Task: estimate the r²SCAN + SOC result for alpha-Nb2C (Pnma) (remark: The undoped crystal's own electrons and holes change the coefficient by 10 μV/K or more up to 10²¹ per cm³ at 300 K, up to 10²¹ at 600 K and up to 10²¹ at 900 K, and the second set's often at heavier doping and lower temperature too. Those values, of which some even have their sign reversed, hang on the overlap, and on giving electrons and holes the same relaxation time. r2SCAN can close a real gap).
Answer: intrinsic Seebeck coefficient along the a axis at 300 K -30 μV K⁻¹, intrinsic Seebeck coefficient along the a axis at 600 K -52 μV K⁻¹, intrinsic Seebeck coefficient along the a axis at 900 K -62 μV K⁻¹, intrinsic b-axis thermopower at 300 K -28 μV K⁻¹, intrinsic b-axis thermopower at 600 K -35 μV K⁻¹ and intrinsic b-axis thermopower at 900 K -34 μV K⁻¹

Task: estimate the DFT-r2SCAN result for AgAu3In (P21/m).
Answer: ε_2 at 3 eV excluding the intraband (Drude) term 6.7 and ε_2 at 5 eV excluding the intraband (Drude) term 4.1

Q: What does r²SCAN+rVV10 give for Fr2NbCl6 (Fm-3m)?
A: The N_v at 300 K is 1.2e+21 cm⁻³, the VB1–VB2 splitting in the spin channel of the VBM is 2.46 eV and the energy separation between the spin-up and spin-down valence-band maxima is 2.52 eV.

Q: What does HISS give for GaAl4N2As3 (I-4m2) (at p = 3 GPa)?
A: The volume is 16.2 A^3/atom.